Computed values

CoRuNi4Cu6 (Cm) by PET-OMat-S (machine-learned potential) → cell volume (Z = 2) 276.9 Å³, volume per atom 11.54 Å³
Ge3SiZr4 (Pmm2, #25) by PET-OMat-S (machine-learned potential) → conventional cell volume 171.0 Å³, number of formula units Z 1
Ru2MnSi (P4/mmm) by r2SCAN → volume of the conventional unit cell 50.88 Å³, number of formula units Z 1, volume per atom 12.72 Å³
GaIn5P5Sb (P3m1, #156) by RPBE → volume of the unit cell (12 atoms) 334.3 Å³, volume per atom 27.86 Å³
Mg4Bi2AsPO12 (Amm2) by PET-OMAD-S (machine-learned potential) → unit cell volume 511.8 Å³, number of formula units Z 2, volume per atom 12.80 Å³
Ni6ZnSn (P-6m2) by r2SCAN → volume of the conventional unit cell 94.72 Å³, number of atoms in the cell 8
Al4AuCu (I422, #97) by PET-MAD-S 1.6 (machine-learned potential) → unit cell volume (Z = 2) 190.6 Å³
KO4Se (P-1, #2) by HSE06 → cell volume 219.1 Å³, number of atoms in the cell 12, volume per atom 18.26 Å³